{"formula": "TiSn4O6", "sg": "No. 114", "xc": "DFT (PBEsol)", "density [g/cc]": 4.77, "E_compound − E_competing phases [meV atom⁻¹]": 38}